When CrTi5HfN7 [No. 160] is calculated with PET-OMat-S (machine-learned potential), the shear modulus (Hill average) is 152.2 GPa, the Young's modulus (Hill average) is 381.7 GPa, the elastic constant C11 is 467.7 GPa, the elastic constant C12 is 161.4 GPa, the elastic constant C13 is 167.0 GPa and the elastic constant C33 is 406.2 GPa. We ran r²SCAN on Zn2SnSiAs4 [No. 82] (T/K = 600) and found that its frequency below which heat is carried (50%) is 44 cm-1 and its frequency below which heat is carried (90%) is 95 cm-1. When a-SiAsTeS (atomic ratio Si:As:Te:S = 6:27:49:18) is calculated with r²SCAN+rVV10 (remark: a learned potential made the glass), the harmonic heat capacity (100 K) is 0.196 J/(g K), the harmonic heat capacity (150 K) is 0.227 J/(g K), the harmonic heat capacity (200 K) is 0.244 J/(g K), the harmonic heat capacity (250 K) is 0.253 J/(g K), the harmonic heat capacity (300 K) is 0.260 J/(g K) and the harmonic heat capacity (400 K) is 0.266 J/(g K). We ran HSE06 on Ti3RhMnCo [I4/mmm] and found that its density of states within about 0.4 eV of the Fermi level is 0.324 states/eV per atom, its spin polarisation near the Fermi level is 44.08 % and its largest spin moment on one atom is 1.714 μB. We ran r²SCAN on Au3Sn2Ge2 [No. 12] and found that its shear modulus is 16.5 GPa, its Young's modulus is 46.0 GPa, its Poisson ratio is 0.40, its density is 10.6 g/cm³, its hydrostatic bulk modulus is 72.1 GPa and its universal anisotropy index is 3.1. We ran r²SCAN+U shifted to the HSE06 gap on La2NiO3F2 [No. 66] and found that its refractive index at long wavelengths is 1.94, its electronic permittivity is 3.77, its refractive index at 589 nm is 1.98, its birefringence at long wavelengths is 0.028, its birefringence at 589 nm is 0.034 and its Abbe number is 41. When BaPuO4 [Pbcm] is calculated with r²SCAN, the site moments (Pu) is 1.86 μB. When NaBe4SbO7 [P63mc] is calculated with r²SCAN, the largest longitudinal e is 0.26 C/m², the largest longitudinal d is 0.9 pC/N, the largest shear d is 1.3 pC/N, the size of hydrostatic d is 0.0 pC/N, the largest longitudinal g is 10.4 mV m/N and the largest thickness coupling k2 is 0.2 %. We ran r²SCAN on NaLiAlF5 [No. 15] and found that its nearest neighbours (Al–F) is 1.78 Å, its nearest neighbours (Li–F) is 1.82 Å and its nearest neighbours (Na–F) is 2.38 Å. When Ti2Pd2Sn [R-3m] is calculated with r²SCAN, the reflectance (450 nm) is 51 %, the reflectance (550 nm) is 55 %, the reflectance (633 nm) is 54 % and the reflectance (650 nm) is 53 %. When holes in Ba3TeS2 [No. 164] is calculated with r²SCAN with spin–orbit coupling, the Seebeck coefficient at 900 K (doping 1e+18 per cm³) is 646 μV/K, the Seebeck coefficient at 900 K (doping 1e+19 per cm³) is 449 μV/K, the Seebeck coefficient at 900 K (doping 1e+20 per cm³) is 258 μV/K and the Seebeck coefficient at 900 K (doping 1e+21 per cm³) is 123 μV/K. When a neutral Ni vacancy in γ′-Ni3Al [Pm-3m] (Ni-rich) is calculated with r²SCAN, the unrelaxed formation energy is 1.92 eV and the change of net moment is -0.6 μB. We ran r²SCAN on YNb4N6 [No. 63] and found that its mean Bader basin volume (Y) is 12.0 Å³, its mean Bader basin volume (Nb) is 10.6 Å³ and its mean Bader basin volume (N) is 11.8 Å³. When a native Se interstitial in Zn4SeS3 [No. 215] is calculated with HSE06, the zero phonon line (electron capture at charge +1) is 2.49 eV, the relaxation energy (electron capture at charge +1) is 0.43 eV, the mean phonon energy (electron capture at charge +1) is 30 meV, the lower bound on the Huang Rhys factor (electron capture at charge +1) is 14.1, the classical barrier to nonradiative capture (electron capture at charge +1) is 2.48 eV and the emission peak if radiative (electron capture at charge +1) is 2.06 eV. We ran optB86b-vdW on Bi substituting for Sc in ScCoBN [P4/nmm] (1 in 8) (remark: doubtful: it includes the strain energy of another functional's geometry) and found that its substitution energy is 6.47 eV. We ran r²SCAN with spin–orbit coupling on BaMgAs2 [No. 42] (remark: The undoped crystal's own electrons and holes change the coefficient by 10 μV/K or more up to 10²⁰ per cm³ at 300 K, up to 10²¹ at 600 K and up to 10²¹ at 900 K, and the second set's often at heavier doping and lower temperature too. Those values, of which some even have their sign reversed, hang on the gap, and on giving electrons and holes the same relaxation time. r2SCAN usually makes a gap too narrow. HSE06 gives these bands a gap of 0.12 eV) and found that its undoped Seebeck coefficient (c, 300 K) is -112 μV/K, its undoped Seebeck coefficient (c, 600 K) is -104 μV/K and its undoped Seebeck coefficient (c, 900 K) is -112 μV/K.